At the r2SCAN level, LaY2Ag6 (space group P6/mmm, No. 191) shows a field gradient Vzz (La) of 11.4 ×10²¹ V/m², a field gradient's asymmetry (La) of 0.00, a quadrupole coupling size (La) of 56.9 MHz, a highest NQR line (La) of 12.2 MHz, a field gradient Vzz (Y) of -0.51 ×10²¹ V/m² and a field gradient's asymmetry (Y) of 0.00.
According to PET-OMat-S (machine-learned potential), TaMnNi2 (space group I4/mmm, No. 139) has a volume of 12.6 Å³ per atom.